Computed values

InAl₃N₄ in #221
functional: PET-OMAD-S (machine-learned potential)
unit cell volume: 76.78 Å³
number of formula units Z: 1

AlGaNAs in #156
functional: MACE-MPA-0 (machine-learned potential)
unit cell volume (4 atoms): 64.72 Å³

B20 RhGe in P213
functional: SevenNet-l3i5 (machine-learned potential)
unit cell volume: 120.7 Å³
number of atoms in the cell: 8

FeYGe₃ in #65
functional: GGA-PBE
unit cell volume: 372.0 Å³
number of atoms in the cell: 20
volume per atom: 18.60 Å³